DFT results

At the DFT-r2SCAN level, ReEuH9 [P6_3/mmc, #194] shows a net magnetization of 0.64 μ_B/atom. According to DFT-r2SCAN, Fe3Pt [P63/mmc] has a net magnetization of 2.36 μ_B/atom. Measurements on Fe3Pt (Cu3Au type, Pm-3m) find a saturation moment per atom of 2.24 μB (0 K, ordered state). According to DFT-r2SCAN, Rh2CaO4 [Pnma, #62] has a net magnetization of 0.00 μ_B/atom. According to optB88-vdW, MnPt3Ni12 [P4/mmm] has a net magnetization of 0.73 μ_B/atom. According to r²SCAN+rVV10, C30H20Co2N6O8 [P-1, #2] has a net magnetization of 0.00 μ_B/atom. At the r²SCAN+rVV10 level, PuHg2Cl8 [P-1, #2] shows a net magnetization of 0.36 μ_B/atom. According to r²SCAN+rVV10, AmICl [Pnma, #62] has a net magnetization of 2.33 μ_B/atom. At the DFT-r2SCAN level, Li2MnScCrO5 [Cc] shows a net magnetization of 0.30 μ_B/atom. According to DFT-PBEsol, Be2YC4 [Cmcm, #63] has a net magnetization of 0.00 μ_B/atom. According to DFT-HSE06, Cr2Ca6O [Fm-3m, #225] (remark: not the ground state) has a net magnetization of 1.09 μ_B/atom. According to DFT-r2SCAN, RuYbCa2O6 [P2_1/c, #14] has a net magnetization of 0.00 μ_B/atom. According to r²SCAN+rVV10, PuPb2NaCl8 [P2/m, #10] has a net magnetization of 0.42 μ_B/atom. According to r²SCAN+rVV10, Be4ZnTe5 [C2, #5] has a net magnetization of 0.00 μ_B/atom. According to DFT-r2SCAN, AlV11 [Immm, #71] has a net magnetization of 0.00 μ_B/atom. At the r²SCAN+U level, VMgLi2O4 [P2/m, #10] shows a net magnetization of 0.00 μ_B/atom. At the DFT-PBEsol level, BeMn [Pm-3m, #221] shows a net magnetization of 1.19 μ_B/atom.